- Cl2 Gd1 I1 (C2/m): HSE06 calculated E_g (direct) 4.60 eV, calculated fundamental gap including spin–orbit effects 3.98 eV
- Ra2 S1 Se1 (R3̄m): HSE06 calculated E_g (direct) 3.18 eV, calculated fundamental gap including spin–orbit effects 2.94 eV, calculated smallest direct gap including spin–orbit coupling (SOC) 2.94 eV
- C6 Cl2 N4 S2 (P2₁/c): HSE06 calculated E_g (direct) 1.79 eV, calculated fundamental gap including spin–orbit effects 1.66 eV
- Cu(NO3)2 (P-1): HSE06 calculated E_g (direct) 3.45 eV
- NaNpSeS (R3m): HSE06 calculated E_g (direct) 1.63 eV
- F6 Pa1 Zn1 (Fm3̄m): HSE06 calculated E_g (direct) 3.56 eV
- CsRbZnSn (P21/m): HSE06 calculated E_g (direct) 0.85 eV, calculated fundamental gap including spin–orbit effects 0.85 eV, calculated smallest direct gap including spin–orbit coupling (SOC) 0.85 eV
- F12 Mn1 Sb2 (P1̄): HSE06 calculated E_g (direct) 4.64 eV, calculated fundamental gap including spin–orbit effects 4.64 eV